Calculated properties

r2SCAN-L gives HfNiSi2 (P4/nmm) a unit cell volume (Z = 2) of 118.7 Å³. optB86b-vdW predicts that PbO (lead(II) oxide) (Pmmn) has a unit cell volume of 81.36 Å³ and a number of atoms in the cell of 4. r2SCAN+rVV10 gives CsTlI3 (Pm-3m) a unit cell volume of 230.9 Å³ and a number of atoms in the cell of 5. GGA-PBE gives Nb4Os7Si6 (Im-3m) a unit cell volume of 505.9 Å³ and a number of formula units Z of 2. r2SCAN+rVV10 predicts that CeSmSi (I4/mmm) has a unit cell volume of 301.4 Å³ and a number of atoms in the cell of 12. PET-MAD-S 1.6+D3(BJ) (machine-learned potential) predicts that ScCl3 (R-3) has a unit cell volume (hexagonal axes) of 619.3 Å³, a number of atoms in the cell of 24 and a volume per atom of 25.81 Å³. r2SCAN meta-GGA predicts that Sn3Si3N8 (Pm) has a unit cell volume of 185.7 Å³, a number of formula units Z of 1 and a volume per atom of 13.26 Å³. r2SCAN meta-GGA gives La8PtCu2 (C2/m) a unit cell volume of 660.7 Å³ and a number of formula units Z of 2. r2SCAN meta-GGA predicts that Sc3Te2Se2 (C2/m) has a unit cell volume of 356.2 Å³ and a number of atoms in the cell of 14. r2SCAN meta-GGA gives MgGa3 (Pm-3m) a unit cell volume (Z = 1) of 70.75 Å³. PET-OMAD-S (machine-learned potential) predicts that CdCu (P-6m2) has a unit cell volume (2 atoms) of 31.20 Å³ and a volume per atom of 15.60 Å³. r2SCAN meta-GGA gives Ag2Au2SnSb (P4mm) a unit cell volume of 123.2 Å³, a number of formula units Z of 1 and a volume per atom of 20.53 Å³. r2SCAN+rVV10 predicts that LaIn2AlSe6 (C2/c) has a unit cell volume of 1132 Å³ and a number of formula units Z of 4. GGA-PBEsol predicts that ZrVS8 (P422) has a unit cell volume (10 atoms) of 180.8 Å³ and a volume per atom of 18.08 Å³. PET-OMAD-S (machine-learned potential) gives InGaSb2 (P3m1) a unit cell volume (4 atoms) of 126.1 Å³. r2SCAN meta-GGA predicts that CaBiF7 (Pmmn) has a unit cell volume (Z = 2) of 289.8 Å³. r2SCAN meta-GGA gives LaNb7O12 (P21/c) a unit cell volume of 997.6 Å³, a number of formula units Z of 4 and a volume per atom of 12.47 Å³. MACE-MPA-0 (machine-learned potential) gives HfO2 (hafnia) (Pa-3) a unit cell volume of 138.2 Å³ and a number of formula units Z of 4. HSE06 hybrid DFT gives LiBe2BO4 (Pmn21) a unit cell volume (Z = 2) of 111.4 Å³ and a volume per atom of 6.960 Å³. SCAN+rVV10 predicts that ScPt5As (P4/mmm) has a unit cell volume of 109.3 Å³ and a number of formula units Z of 1. r2SCAN meta-GGA predicts that Sr3FeAlO7 (I4mm) has a unit cell volume of 289.4 Å³ and a number of formula units Z of 2. GFN1-xTB (tight binding) predicts that SnGe4Si7 (Cm) has a unit cell volume of 564.0 Å³ and a number of formula units Z of 2. HSEsol gives Tl2Mg24Te13Se13 (R3) a unit cell volume (hexagonal axes) of 4650 Å³ and a number of atoms in the cell of 156. r2SCAN meta-GGA gives PbHfO3 (lead hafnate) (Ima2) a unit cell volume of 844.2 Å³, a number of atoms in the cell of 60 and a volume per atom of 14.07 Å³. GGA-PBE gives IrNi3Si4 (Pm) a unit cell volume (8 atoms) of 103.2 Å³. r2SCAN+rVV10 predicts that Sr2Sb (I4/mmm) has a unit cell volume (12 atoms) of 445.1 Å³ and a volume per atom of 37.09 Å³. PET-OMat-S (machine-learned potential) gives YbAl2Sb2 (P-3m1) a unit cell volume of 126.9 Å³ and a number of atoms in the cell of 5. MACE-MPA-0 (machine-learned potential) predicts that Nb (niobium) has a unit cell volume (2 atoms) of 36.50 Å³ and a volume per atom of 18.25 Å³. MACE-MPA-0+D3(BJ) (machine-learned potential) gives La2ScAlO6 (I4/m) a unit cell volume (20 atoms) of 239.4 Å³. DFT-LDA predicts that ZnTe (zinc telluride) has a unit cell volume (8 atoms) of 218.8 Å³ and a volume per atom of 27.35 Å³. PET-OMAD-S (machine-learned potential) gives Au7Cu2In2 (Immm) a unit cell volume of 381.2 Å³, a number of formula units Z of 2 and a volume per atom of 17.33 Å³. r2SCAN meta-GGA gives rhombohedral perovskite LAO a unit cell volume (hexagonal axes, Z = 6) of 327.3 Å³.